DFT results

Al2 Ga2 P1 Sb3 (Cm) by DFT (r2SCAN) → unit cell volume 427.6 Å³, number of formula units Z 2
TaNb2SbO10 (P4mm) by MACE-MPA-0 (machine-learned potential) → unit cell volume (14 atoms) 269.3 Å³, volume per atom 19.24 Å³
calcite-type InBO$_3$ (R-3c) by DFT-LDA → unit cell volume (hexagonal axes, Z = 6) 304.2 Å³
Ni1 Rh2 Sn1 (I4/mmm) by DFT (r2SCAN) → unit cell volume (8 atoms) 115.8 Å³
Al1 Cs1 S2 (C2/c) by MACE-MPA-0 (machine-learned potential) → unit cell volume 517.1 Å³, number of formula units Z 4
Fe2 Mn1 Ni9 (P-3m1) by DFT (r2SCAN) → unit cell volume (12 atoms) 131.5 Å³, volume per atom 10.96 Å³
Au7 Cu3 (C2) by EAM (force field) → unit cell volume 297.7 Å³, number of atoms in the cell 20, volume per atom 14.88 Å³
Mg2Zn3O5 (I-4m2) by PET-OMat-S+D3(BJ) (machine-learned potential) → unit cell volume 241.1 Å³, number of formula units Z 2
Cu1 K2 P3 S9 (P2$_1$/c) by r²SCAN+rVV10 → unit cell volume 1481 Å³, number of formula units Z 4, volume per atom 24.68 Å³
Nb1 O4 V1 (Pnc2) by r²SCAN+rVV10 → unit cell volume 130.1 Å³, number of formula units Z 2, volume per atom 10.84 Å³
RbCsAg2Te2 (C2/m) by hybrid DFT (HSE06) → unit cell volume 440.7 Å³, number of atoms in the cell 12
icosahedral boron arsenide (B$_6$As) by DFT (PBEsol) → unit cell volume (hexagonal axes, 42 atoms) 385.7 Å³, volume per atom 9.184 Å³
Hf1 P1 Pd1 (P-62m) by AM05 → unit cell volume 138.0 Å³, number of formula units Z 3
Al1 As2 Ga3 N1 Sb1 (Pm) by PET-MAD-S 1.6 (machine-learned potential) → unit cell volume (8 atoms) 164.7 Å³
Ag1 Sb1 Sr1 (P6$_3$/mmc) by PBEsol+D3(BJ) → unit cell volume 154.8 Å³, number of atoms in the cell 6, volume per atom 25.79 Å³
Ta5C6 (P63/mcm) by DFT (PBE) → unit cell volume (22 atoms) 263.6 Å³, volume per atom 11.98 Å³
Al1 C1 La1 O1 (P6$_3$mc) by DFT (PBEsol) → unit cell volume 121.2 Å³, number of formula units Z 2
Bi2 O6 Sn1 Zr1 (R3) by DFT (PBEsol) → unit cell volume (hexagonal axes) 450.7 Å³, number of atoms in the cell 30
Cd1 Hg3 Se1 Te3 (Amm2) by DFT-LDA → unit cell volume 517.5 Å³, number of atoms in the cell 16
Ag3 Ni5 (Cmmm) by DFT-LDA → unit cell volume 196.1 Å³, number of formula units Z 2
Al2 Ga1 In1 O6 (Cm) by MACE-MPA-0 (machine-learned potential) → unit cell volume 225.6 Å³, number of formula units Z 2
KPd2S3 (R-3m) by DFT (r2SCAN) → unit cell volume (hexagonal axes, 36 atoms) 823.3 Å³
Al1 Fe1 (Imma) by DFT (r2SCAN) → unit cell volume 102.0 Å³, number of formula units Z 4
Ag1 Fe4 Pt5 (P4/mmm) by DFT (r2SCAN) → unit cell volume 143.8 Å³, number of atoms in the cell 10, volume per atom 14.38 Å³
C1 Co1 N2 (R-3m) by DFT (PBEsol) → unit cell volume (hexagonal axes) 102.7 Å³, number of formula units Z 3
K3TaO8 (I-42m) by PET-OMAD-S (machine-learned potential) → unit cell volume 359.3 Å³, number of formula units Z 2
Br2 Pb3 S2 (C2/m) by MACE-MPA-0 (machine-learned potential) → unit cell volume (Z = 2) 489.2 Å³
SrCu2ZnO4 (I4mm) by DFT (r2SCAN) → unit cell volume 207.8 Å³, number of atoms in the cell 16, volume per atom 12.99 Å³
Co2 La6 Mg1 (Immm) by DFT (r2SCAN) → unit cell volume 1058 Å³, number of formula units Z 4, volume per atom 29.38 Å³
Co5 Pt2 (C2/m) by DFT (PBEsol) → unit cell volume 166.7 Å³, number of formula units Z 2, volume per atom 11.91 Å³
B2 Br5 Cl1 (Pm) by rVV10 → unit cell volume 230.3 Å³, number of formula units Z 1
Ca3 Pb2 Po6 Sn2 Sr1 Te2 (Fmmm) by r²SCAN+rVV10 → unit cell volume (64 atoms) 2236 Å³